r2SCAN, at 300 K with vibrations predicts that ScTi4S8 (space group R-3m) has a mean atomic volume at T = 300 K (r²SCAN, lattice vibrations included) of 19.23 Å³/atom.